DFT results

Compound  Symmetry  Case  Functional  Result
orthorhombic V5Co  #65  -  r2SCAN  spectral extent of optical hyperbolicity 0.00 eV; ⟨ε2^inter⟩ (800–2500 nm) 53
tetragonal ordered La3In0.8Ga0.2  #123  -  r2SCAN  mean Bader charge on lanthanum atoms 0.57 e; mean Bader charge on indium atoms -1.72 e; mean Bader charge on gallium atoms -1.68 e
MnPd9Sn2  P4/mmm  -  r2SCAN  mean Bader charge on manganese atoms 0.97 e; mean Bader charge on palladium atoms -0.30 e; mean Bader charge on tin atoms 0.88 e
orthorhombic HfPdSi  #62  -  HSE06+SOC  undoped Seebeck coefficient at 300 K in the density-of-states scattering model -12 μV K⁻¹; undoped Seebeck coefficient at 600 K in the density-of-states scattering model -27 μV K⁻¹; undoped Seebeck coefficient at 900 K in the density-of-states scattering model -32 μV K⁻¹
orthorhombic La7Co2Sn3  #65  -  r2SCAN  mean Bader charge on lanthanum atoms 1.12 e; mean Bader charge on cobalt atoms -1.26 e; mean Bader charge on tin atoms -1.77 e
rhombohedral BaTa2V2O11  #166  -  r2SCAN  band gap pressure coefficient 13.1 meV/GPa; calculated volume deformation potential of the band gap aV -1.20 eV; calculated direct band gap deformation potential ∂Eg,dir/∂ln V -1.22 eV; hydrostatic bulk modulus 91.6 GPa
monoclinic Ag2In  #15  -  r2SCAN  elastic stiffness C46 0.0 GPa
Ni2PdSn4  R-3m  -  r2SCAN  mean Bader atomic volume of nickel 14.6 Å3; mean Bader atomic volume of palladium 20.0 Å3; mean Bader atomic volume of tin 21.1 Å3
orthorhombic Ba8Bi3Sb2  #65  -  r2SCAN+rVV10  calculated energy band gap 0.00 eV
LaCmZr2O7  Imma  -  r2SCAN  electron band mass 0.81 m_0
monoclinic ordered CuBS1.5Se0.5  #5  +1% biaxial strain in the (001) plane  PBEsol  lowest zone-centre optic mode frequency (negative when imaginary) 89.42 1/cm; average high-frequency dielectric constant 9.015; orientationally averaged refractive index in the long-wavelength limit 3.002
rhombohedral Cu3Cr8SnS16  #160  (0001) slab, top layer half a plane of Cr, then Cu  r2SCAN  work function Φ 4.96 eV
B2 InY  -  -  PET-MAD-S 1.6 (machine-learned potential)  elastic constant C11 50.13 GPa; elastic constant C12 52.53 GPa; elastic constant C44 40.95 GPa
tetragonal CaZn12  #139  -  r2SCAN  real permittivity ε′ at 633 nm -18; imaginary part of the dielectric constant at a wavelength of 633 nm 35
Sc2CoRu5B2  P4/mbm  -  r2SCAN  mean Bader charge on scandium atoms 1.58 e; mean Bader charge on cobalt atoms 0.11 e; mean Bader charge on ruthenium atoms -0.51 e; mean Bader charge on boron atoms -0.36 e
monoclinic Ca2InIrO6  #14  -  r2SCAN  mean Bader charge on calcium atoms 1.60 e; mean Bader charge on indium atoms 1.96 e; mean Bader charge on iridium atoms 2.05 e; mean Bader charge on oxygen atoms -1.20 e